2H-WTe2 | r2SCAN+rVV10 shifted to the HSE06 gap | n(0) 3.77 | high-frequency relative permittivity 14.2 | RI at 589 nm 4.49 | birefringence in the long-wavelength limit 0.746 | birefringence (λ = 589 nm) 1.033 | direct absorption edge (α = 1 μm⁻¹) 1.36 eV